First-principles data

Q: What does PBEsol give for GaBP2 (No. 160)?
A: The unit cell volume (hexagonal axes, Z = 3) is 187.5 Å³.

Task: estimate the PBEsol result for ZrTiN (Pmn21).
Answer: unit cell volume 83.79 Å³ and number of formula units Z 2

Q: What does PET-OMAD-S (machine-learned potential) give for NiGe (P213)?
A: The volume of the conventional unit cell is 101.1 Å³ and the number of atoms in the cell is 8.

Task: estimate the PET-OMat-S (machine-learned potential) result for VRe7 (No. 123).
Answer: conventional cell volume 119.4 Å³, number of atoms in the cell 8 and volume per atom 14.93 Å³